Computed values

rhombohedral RbCd$_{4}$P$_{2}$Bi (R$\bar{3}$m, #166) / MS-PBEl / density of electronic states g(E) within roughly 0.2 eV on either side of the Fermi level: 0.121 states/eV per atom
rhombohedral ordered Ga$_{0.5}$Al$_{0.5}$P (R3m, #160), pressure: 6 GPa / GFN1-xTB (tight binding) / volume: 20.4 A^3/atom
RbLi2CuSe2 (I4mm) / HSE06+BSE / median energy of optical excitations: 5.288 eV
orthorhombic HoNiGa$_{4}$ (Cmcm, #63) / r²SCAN / Ho 5d electron count per atom (filled states): 2.3 / centre of gravity of the occupied Ho 5d states with respect to the Fermi energy: -3.01 eV / Ni 3d electron count per atom (filled states): 8.9 / centre of gravity of the occupied Ni 3d states with respect to the Fermi energy: -2.45 eV / Ga 4s electron count per atom (filled states): 1.1 / centre of gravity of the occupied Ga 4s states with respect to the Fermi energy: -6.70 eV
alpha-quartz germanium dioxide, aluminum-on-germanium substitution / HSE (remark: shallow levels aren't counted) / highest stable charge state q$_{max}$: 1 e / minimum stable charge: -1 e
triclinic Ag$_{2}$Cu$_{2}$O$_{2}$(SeO$_{3}$) (P$\bar{1}$, #2) / r2SCAN+rVV10 / E$_{form}$: -0.64 eV/atom
SrCa3Au4 (P3m1) / r²SCAN / unit-cell edge length a: 4.700 angstrom / cell length c: 12.78 angstrom / ρ: 6.764 g/cm3 / average nearest-neighbor distance: 2.930 angstrom
orthorhombic ZnAlON (Pmc2$_{1}$, #26) / r²SCAN / largest electro-optic tensor element r$_{ij}$: 2.62 pm/V / largest EO figure of merit n³r: 22.5 pm/V / largest n³r divided by the dielectric constant along the field: 2.41 pm/V
Ba3P2 (I-42d) / r2SCAN+rVV10 / effective hole mass parallel to the ab plane: 0.80 m0 / hole effective mass along c: 2.0 m0
Ni$_{1.833}$Zn$_{1.167}$V$_{2}$O$_{8}$ (Cmce, #64), random solid solution / r2SCAN+U / average Ni–O bond length: 2.06 angstrom / average Zn–O bond length: 2.09 angstrom
Y2CF2 (P-3m1), holes / HSE06 + SOC / Seebeck coefficient at 300 K and a carrier concentration of 1e+18 cm⁻³: 726 μV K⁻¹ / Seebeck coefficient at 300 K and a carrier concentration of 1e+19 cm⁻³: 527 μV K⁻¹ / Seebeck coefficient at 300 K and a carrier concentration of 1e+20 cm⁻³: 330 μV K⁻¹ / Seebeck coefficient at 300 K and a carrier concentration of 1e+21 cm⁻³: 142 μV K⁻¹
hexagonal LiSmGe (P$\bar{6}$2m, #189) / HSE / intrinsic conductivity per unit relaxation time (σ/τ) at T = 300 K: 6.0 ×10¹⁸ per Ω m s / intrinsic conductivity per unit relaxation time (σ/τ) at T = 600 K: 12 ×10¹⁸ per Ω m s / intrinsic conductivity per unit relaxation time (σ/τ) at T = 900 K: 17 ×10¹⁸ per Ω m s
(10$\bar{1}$1)-oriented trigonal strontium digermanide surface (P$\bar{3}$m1, #164), Ge termination above Sr / r²SCAN / γ$_{surf}$: 0.70 J/m^2
tetragonal tetratantalum hafnium pentacarbide (I4/mmm, #139) / PET-OMat-S (machine-learned potential) / E$_{form}$: -0.72 eV/atom
triclinic In$_{15}$IrV$_{15}$AsO$_{64}$ (P1, #1) / HSE / computed E$_{gap}$ with SO coupling: 1.51 eV
K2ScAlV8Si15O46 (P1) / r2SCAN+U+rVV10 / ρ: 2.28 g/cm3 / formation energy ΔE$_{cp}$ relative to the most competing phases: 66 meV atom⁻¹
orthorhombic tin dioxide (Ama2, #40) / GGA-PBEsol (remark: doubtful) / hole effective mass m$_{h}$* harmonically averaged over directions: 7.119 m0
triclinic AuSbS$_{2}$ (P$\bar{1}$, #2) / r2SCAN+rVV10 / elastic modulus c$_{24}$: 8.7 GPa / elastic modulus c$_{25}$: 10.3 GPa / elastic modulus c$_{26}$: 40.2 GPa / elastic modulus c$_{34}$: -6.5 GPa / elastic modulus c$_{35}$: 3.2 GPa / elastic modulus c$_{36}$: 1.4 GPa
orthorhombic RhPt$_{5}$ (Cmmm, #65) / r²SCAN / shortest Pt–Pt distance: 2.75 angstrom / shortest Rh–Pt bond length: 2.76 angstrom
orthorhombic Hf$_{2}$ZrSnN (Cmcm, #63) / the bands' velocities (r2SCAN, with PBEsol's spin-orbit correction) / plasma frequency (r2SCAN, with any SOC correction): 3.33 eV
BaAg2Se2 (C2/c) / r2SCAN+rVV10 shifted to the HSE06 gap / computed optical absorption onset relative to E$_{g}$: 0.33 eV / direct-transition absorption onset at α = 10 × 10⁴ cm⁻¹: 2.92 eV / α at 589 nm (direct transitions only): 0.41 per μm / theoretical maximum power conversion efficiency of a 0.5 μm thick solar cell from direct absorption: 15.6 %
tetragonal CaHf$_{4}$Pd$_{5}$ (P4/mmm, #123) / r²SCAN / volume: 19.0 A^3/atom
tetragonal ZnGa$_{2}$SnP$_{4}$ (I$\bar{4}$2m, #121) / r²SCAN / E$_{form}$: -0.39 eV/atom
trigonal ordered HfSe$_{1.5}$Te$_{0.5}$ (P3m1, #156), -0.75% strain applied along the [1$\bar{1}$00] axis / rVV10 / frequency of the lowest Γ-point optical mode (negative values denote imaginary frequencies): 20.56 cm^-1
CuMgNiO3 (Cm) / r2SCAN+U / modulus of elasticity in shear: 85 GPa / modulus of elasticity: 219 GPa
β-gallium oxide (C2/m, #12), carbon-on-oxygen substitution paired with interstitial gallium / HSE / defect magnetic moment μ in the q = +3 state: 0 μ_B / defect magnetic moment μ in the q = +1 state: 0 μ_B
K2Ca2IrO6 (C2/m) / HSE / computed VBM–CBM gap: 2.44 eV
rhombohedral CaVO$_{2}$ (R$\bar{3}$m, #166) / r2SCAN+U / V$_{zz}$(Ca): -1.33 ×10²¹ V/m² / Ca-site field-gradient asymmetry parameter: 0.03 / magnitude of C$_{Q}$(Ca): 1.31 MHz / highest pure quadrupole resonance frequency of calcium: 0.281 MHz / V$_{zz}$(V): 0.90 ×10²¹ V/m² / V-site field-gradient asymmetry parameter: 0.24
BaAgCuSb2 (P4/nmm), (100) surface, 7.1 Å film / HISS / density of electronic states g(E) within roughly 0.2 eV on either side of the Fermi level: 0.362 states/eV per atom
trigonal TaNb$_{2}$Te$_{4}$S$_{2}$ (P3m1, #156) / r2SCAN+rVV10 / slope of ln(magnetic moment) vs. ln(volume): 1.51 / B: 27.9 GPa
Ca3PtZn3 (C2/m) / r²SCAN / Bader partial charge averaged over Ca sites: 1.34 e / Bader partial charge averaged over Pt sites: -1.69 e / Bader partial charge averaged over Zn sites: -0.78 e
(100)-oriented tetragonal strontium disulfide surface (I4/mcm, #140), half a layer of Sr termination above S / r²SCAN / mean in-plane tensile surface stress: 0.8 N/m